wurtzite SiGe (-2.4% biaxial strain in (0001), no Poisson relaxation) was studied in GFN1-xTB (tight binding), where its hole effective mass m_h* harmonically averaged over directions equals 0.294 mₑ, its energy relative to the unstrained structure equals 16.80 meV per atom and its mean in-plane stress σ_∥ (positive = tensile) equals -5.142 GPa.
Al1 Cu4 In3 O8 in C2/m, No. 12 (-0.75% isotropic strain within the (001) plane) was studied in vdW-DF-cx (remark: doubtful), where its hole effective mass m_h* harmonically averaged over directions equals 3.241 mₑ.
Ca1 Mg2 Sb2 in P-3m1, No. 164 (-1.5% biaxial strain in (0001), no Poisson relaxation) was studied in mBJ, where its hole effective mass m_h* harmonically averaged over directions equals 0.280 mₑ.
β-SiC (+1% isotropic strain within the (110) plane) was studied in DFT (PBEsol), where its hole effective mass m_h* harmonically averaged over directions equals 0.493 mₑ, its shear modulus (VRH average) equals 183.8 GPa, its VRH-averaged elastic modulus E equals 425.7 GPa, its energy relative to the unstrained structure equals 3.402 meV per atom and its mean in-plane stress σ_∥ (positive = tensile) equals 5.449 GPa. In the lab, unstrained SiC (3C, F-43m) shows a hole mass of 0.45 m_e and a Young's modulus of 448 GPa. In the lab, unstrained SiC (β, ZnS type, F-43m) shows a shear modulus of 168 GPa.